formula, space group, system, theory, result, measured
Li2W4O13, C2, -, DFT-r2SCAN, theoretical density 6.52 g/cm3; formation energy ΔEcp relative to the most competing phases 10 meV/atom; cohesive energy per atom 6.13 eV/atom, -
LuTaRu₂Ge₂, #189, -, DFT-PBE, E_form -0.56 eV/atom, -
InAl₃P₂As₂, #115, -, PET-OMAD-S (machine-learned potential), E_form -0.42 eV/atom, -
α-FeSO4, Cmcm, "double counting: following, kelvin: 600", "PBEsol+DMFT at 600 K, paramagnetic", DMFT-calculated electronic gap of the paramagnet 4.4 eV; largest long-lived local moment along one axis in paramagnetic DMFT 3.9 μ_B; maximum DMFT instantaneous local moment √⟨m_z²⟩ 3.89 μ_B, -
Li₂SrS₂, #164, -, r2SCAN+rVV10, E_form -1.89 eV/atom, -
FeF₂, #61, -, r2SCAN+U, E_form -2.48 eV/atom, FeF2 (P42/mnm): formation enthalpy = -711.3 kJ/mol (298 K)
CsPdPb, P42/mmc, -, DFT-r2SCAN, average volume per atom 38.8 A^3/atom, -
LaRh₂Si₂, #139, -, DFT-r2SCAN, G 83 GPa; Young's modulus 205 GPa, -